{"formula": "LaFeSi", "sg": "P4/nmm", "xc": "r2SCAN+rVV10", "magnetic moment [μB/formula unit]": 0.00}